PBEsol run on Hf2ZrNiSi4 (Pm) finished: unit-cell volume (Z = 1) = 127.8 Å³
LDA run on Cd2Zn2SSe3 (Amm2) finished: unit-cell volume = 379.6 Å³, number of formula units Z = 2
vdW-DF run on TiPd2O6 (P-31m) finished: unit-cell volume = 99.08 Å³, number of formula units Z = 1
r²SCANh run on LiMoS2 (P-1) finished: unit-cell volume (16 atoms) = 244.8 Å³
PBEsol run on RuGe2Al6 (P-62m) finished: unit-cell volume = 147.0 Å³, number of formula units Z = 1, volume per atom = 16.33 Å³
PET-OMat-S (machine-learned potential) run on Ba4Mg3ZnAl2 (Cm) finished: unit-cell volume = 687.7 Å³, number of formula units Z = 2
PBEsol run on In4BSb5 (Imm2) finished: unit-cell volume (Z = 2) = 611.7 Å³, volume per atom = 30.58 Å³
SevenNet-0 (machine-learned potential) run on KCrO2 (potassium chromite) (C2/m) finished: unit-cell volume (Z = 2) = 101.6 Å³